Simulation summary

PBE+U gives Ag6FeO4 (P63mc) a unit cell volume of 335.5 Å³ and a number of formula units Z of 2. HSE12s predicts that AgAuBa4Mg2Sn4 (Imm2) has a cell volume V (Z = 2) of 811.9 Å³. r2SCAN+rVV10 gives potassium metaaluminate (Pna21) a unit cell volume of 229.4 Å³ and a number of atoms in the cell of 16. SevenNet-0 (machine-learned potential) gives Ba2PtSi (R3m) a volume of the unit cell (hexagonal axes) of 443.6 Å³, a number of formula units Z of 3 and a volume per atom of 36.97 Å³. DFT (r2SCAN) predicts that N2ScTi (Fd-3m) has a conventional cell volume of 659.2 Å³, a number of formula units Z of 16 and a volume per atom of 10.30 Å³. PET-OMAD-S+D3(BJ) (machine-learned potential) predicts that lanthanum orthoniobate (I41/amd) has a conventional cell volume (24 atoms) of 394.0 Å³ and a volume per atom of 16.42 Å³. DFT (r2SCAN) predicts that AgAuCs6Se2 (P-6m2) has a cell volume of 569.6 Å³ and a number of atoms in the cell of 10. r2SCAN+rVV10 gives FGe4In4O13 (Imm2) a unit cell volume of 472.6 Å³ and a number of formula units Z of 2. HISS predicts that Hf2Ta2CN3 (P3m1) has a unit cell volume of 88.52 Å³ and a number of atoms in the cell of 8. DFT (r2SCAN) gives Fe3Co3Ni2 (Fmmm) (remark: doubtful: it relaxed to a cell whose proportions differ from the given one's by over 8%) a volume of the unit cell (32 atoms) of 360.7 Å³. PET-OMAD-S (machine-learned potential) gives Mo3Nb6W (Amm2) a cell volume of 332.0 Å³ and a number of formula units Z of 2. HSE12s+SOC gives C3Hf3Ti2W (P3m1) a conventional cell volume (Z = 1) of 130.6 Å³ and a volume per atom of 14.51 Å³. r2SCAN+rVV10 predicts that LaPtSn2 (Immm) has a cell volume V (Z = 8) of 787.2 Å³ and a volume per atom of 24.60 Å³. r2SCAN+rVV10 gives Al4CuF30In5 (P-1) a volume of the unit cell of 478.4 Å³ and a number of formula units Z of 1. hybrid DFT (HSE06) gives Al2O6Se (P21212) a unit cell volume (Z = 2) of 159.1 Å³. PET-OMat-S (machine-learned potential) gives MnFeAuC (P2/m) a cell volume V of 94.28 Å³ and a number of formula units Z of 2. r2SCAN+D4 gives bismuth(III) bromide (P63/mmc) a unit cell volume (Z = 2) of 317.2 Å³. DFT (r2SCAN) predicts that SrMn6O12F (P1) has a cell volume V of 278.2 Å³, a number of formula units Z of 1 and a volume per atom of 13.91 Å³. DFT (r2SCAN) predicts that melilite-type Al3GdO7Sr (Cmm2) has a unit cell volume (48 atoms) of 627.4 Å³. MACE-MPA-0 (machine-learned potential) gives Au4Cu2Pd3Sb3 (P3m1) a unit cell volume (12 atoms) of 253.2 Å³. r2SCAN+D3(BJ) predicts that gahnite (zinc aluminate) has a unit cell volume of 523.1 Å³, a number of atoms in the cell of 56 and a volume per atom of 9.341 Å³. hybrid DFT (HSE06) predicts that nickel monoboride (P63/mmc) has a cell volume (4 atoms) of 33.41 Å³. TPSS predicts that Mo2Ti (Fd-3m) has a conventional cell volume of 402.8 Å³ and a number of formula units Z of 8. DFT (r2SCAN) gives α-GeTe (R3m) a unit-cell volume (hexagonal axes, 6 atoms) of 167.7 Å³ and a volume per atom of 27.96 Å³.